DFT results

Compound & Symmetry & System & Method & Remark & Result \\
\hline
orthorhombic Mg1 Na1 Sr1 & Imma, #74 & - & r²SCAN & - & compression modulus 17 GPa \\
Mg3Pd2AuIn3 & P-62m & - & r²SCAN & metallic, and in good metals electrons carry most of the heat & B/G 2.26; longitudinal wave speed c_L 4.08 km/s; transverse elastic wave velocity v_t 2.15 km/s; mean sound velocity v_m 2.41 km/s; Debye characteristic temperature 270 K; minimum lattice thermal conductivity 0.66 W/m-K \\
monoclinic F5 Hg2 Tc1 & C2/m, #12 & - & r²SCAN+rVV10 & - & volume 17 Å3/atom \\
orthorhombic Mg1 O6 Ta2 & Pbcn, #60 & Cl_O, site 8d at 0.08 0.12 0.59 & r²SCAN with HSE06 band edges & further charges may be stable & zero-phonon line (ZPL) for hole capture at q = 0 4.23 eV; Franck–Condon shift for hole capture at charge 0 1.14 eV; average phonon energy for hole capture in charge state 0 70 meV; lower bound on the Huang–Rhys factor S for hole capture in charge state 0 16.3; classical NMP hole-capture barrier (initial charge state 0) 2.10 eV; emission peak energy for radiative hole capture in charge state 0 3.09 eV \\